First-principles data

At the r2SCAN+D3(BJ)-ATM level, Cu₂InGaSe₄ (space group I4̄) shows a unit cell volume of 366.2 Å³ and a number of atoms in the cell of 16.
According to r²SCAN, Sc₂GeSiO₇ (space group Cm) has a unit cell volume of 263.3 Å³ and a number of formula units Z of 2.